DFT results

When SrIn2P2 [R-3m] is calculated with r2SCAN+SOC, the conventional cell volume (hexagonal axes) is 396.3 Å³, the number of atoms in the cell is 15 and the volume per atom is 26.42 Å³.
We ran PBEsol on monoclinic Sn3Nb3Ti9C8As3 [#6] and found that its conventional cell volume (Z = 1) is 358.0 Å³.
When monoclinic AlInSe2 [#9] is calculated with PET-OMAD-S (machine-learned potential), the conventional cell volume is 411.0 Å³ and the number of formula units Z is 4.
When cubic SnRh2Li [#225] is calculated with r²SCAN, the conventional cell volume (Z = 4) is 232.3 Å³.
We ran r2SCAN+rVV10 on CsRu4As3 [P4/mmm] and found that its conventional cell volume is 165.9 Å³ and its number of formula units Z is 1.
When monoclinic GaCu3Ca3 [#12] is calculated with r²SCAN, the conventional cell volume (Z = 4) is 614.6 Å³.
We ran r2SCAN+D3(BJ)-ATM on monoclinic ZnNa2PH [#11] and found that its conventional cell volume (Z = 2) is 165.6 Å³ and its volume per atom is 16.56 Å³.
When orthorhombic BiZr3N [#63] is calculated with r²SCAN, the conventional cell volume (20 atoms) is 379.4 Å³.